Calculated properties

## colquiriite-type LiCaVF6 (P-31c)
hybrid DFT (HSE06) results
conventional cell volume (18 atoms): 226.4 Å³
volume per atom: 12.58 Å³

## Sn2TiV5 (#115)
DFT (r2SCAN) results
conventional cell volume: 130.0 Å³
number of formula units Z: 1
volume per atom: 16.25 Å³